{"compound": "C7H7ClO4", "space_group": "P-1", "system": "at 2 GPa", "method": "DFT (LDA)", "hole effective mass m_h* harmonically averaged over directions [m_0]": 3.216}
{"compound": "Cs₄SeTe", "space_group": "R3̄m, #166", "method": "DFT-r2SCAN", "remark": "doubtful", "hole effective mass m_h* harmonically averaged over directions [m_0]": 2.341}
{"compound": "Cs₃TeO₃F₃", "space_group": "R3, #146", "method": "r²SCAN+D4", "remark": "doubtful", "hole effective mass m_h* harmonically averaged over directions [m_0]": 7.610}
{"compound": "Cd3Hg5O8", "space_group": "P1", "system": "at 2 GPa", "method": "rev-vdW-DF2", "remark": "doubtful", "hole effective mass m_h* harmonically averaged over directions [m_0]": 1.252}
{"compound": "HfLa₂CaO₆", "space_group": "R3̄, #148", "method": "LMBJ", "hole effective mass m_h* harmonically averaged over directions [m_0]": 2.063}
{"compound": "Cs2SrCdSb2", "space_group": "P-4m2", "method": "DFT (LDA)", "hole effective mass m_h* harmonically averaged over directions [m_0]": 0.690}
{"compound": "Au3VTe4", "space_group": "P-43m", "method": "DFT-r2SCAN", "hole effective mass m_h* harmonically averaged over directions [m_0]": 0.293}
{"compound": "TlPN₂", "space_group": "Fd3̄m, #227", "method": "GAM", "remark": "doubtful", "hole effective mass m_h* harmonically averaged over directions [m_0]": 0.764}
{"compound": "BiAu₂Ba₄P", "space_group": "Pmmm, #47", "method": "DFT-r2SCAN", "remark": "doubtful", "hole effective mass m_h* harmonically averaged over directions [m_0]": 0.174}
{"compound": "Ac₂S₂Te", "space_group": "P3̄m1, #164", "method": "DFT-PBEsol", "hole effective mass m_h* harmonically averaged over directions [m_0]": 0.486, "VRH shear modulus G [GPa]": 23.37, "VRH-averaged elastic modulus E [GPa]": 61.32, "elastic constant C11 [GPa]": 86.00, "elastic constant C12 [GPa]": 49.31}
{"compound": "Rb2AuBi", "space_group": "Cmcm", "method": "DFT-r2SCAN", "remark": "doubtful", "hole effective mass m_h* harmonically averaged over directions [m_0]": 1.383}
{"compound": "BiCaTe₂Br", "space_group": "C2/m, #12", "method": "DFT-r2SCAN", "hole effective mass m_h* harmonically averaged over directions [m_0]": 1.761}
{"compound": "NbSeSH", "space_group": "R3m, #160", "system": "-1.5% [112̄0] uniaxial strain", "method": "rVV10", "hole effective mass m_h* harmonically averaged over directions [m_0]": 0.915, "strain energy [meV/atom]": 2.120, "applied uniaxial stress (σ > 0 for tension) [GPa]": -2.811}
{"compound": "Al₄GaN₂P₃", "space_group": "I4̄m2, #119", "method": "rSCAN", "remark": "doubtful: the gap is so narrow that the bands may be inverted", "hole effective mass m_h* harmonically averaged over directions [m_0]": 0.309}
{"compound": "Zn₃Be₃TeSe₅", "space_group": "Cm, #8", "method": "DFT-r2SCAN", "hole effective mass m_h* harmonically averaged over directions [m_0]": 0.347, "maximum phonon frequency at Γ (simulation cell) [cm-1]": 496.0, "BeZnTe₂–BeZnSe₂ mixing energy (R3m endmembers as reference) [meV/atom]": 32.07}
{"compound": "BiGaBa", "space_group": "P3m1, #156", "method": "AK13", "hole effective mass m_h* harmonically averaged over directions [m_0]": 0.400}